DFT results

r²SCAN+rVV10 gives BiIn2S4(1 0 0) (P4/nnc) (outermost layer 2 S, subsurface BiIn2) an unoccupied surface-state position below the conduction band edge of 0.17 eV and a directionally averaged tensile surface stress of 0.0 N/m. r²SCAN predicts that the (010) surface of gamma-CuMoO4 (P-1) (ending in O over MoO, Cu, O, O and O) has an unoccupied surface-state position below the conduction band edge of 0.45 eV and a directionally averaged tensile surface stress of -0.5 N/m. r²SCAN+rVV10 gives SrCaZnAs2(0 1 0) (Cmc21) (outermost layer Sr, subsurface As) an unoccupied surface-state position below the conduction band edge of 0.18 eV and a directionally averaged tensile surface stress of 0.4 N/m. r²SCAN predicts that Ba4MgSi2N6(0 1 0) (Fddd) (outermost layer N, subsurface Ba4MgSi2N4) has an unoccupied surface-state position below the conduction band edge of 1.29 eV and a directionally averaged tensile surface stress of 0.1 N/m. r²SCAN+U gives Ba4MnTaO8(1 1 1) (Cmmm) (outermost layer O, subsurface 2 Ba) an unoccupied surface-state position below the conduction band edge of 0.28 eV and a directionally averaged tensile surface stress of 1.9 N/m.